When ordered Sn₀.₅Ge₀.₅Te (space group R3m) is calculated with r2SCAN+rVV10 and r2SCAN, the mean electronic permittivity is 19.24.
We ran r²SCAN on ZnInON (space group Pca21) and found that its mean electronic permittivity is 6.76.
When tetragonal LaVO4 (space group I41/amd) is calculated with r²SCAN, the mean electronic permittivity is 3.90, the mean static permittivity is 11.8, the mean polar phonon is 58 meV and the mean phonon is 46 meV.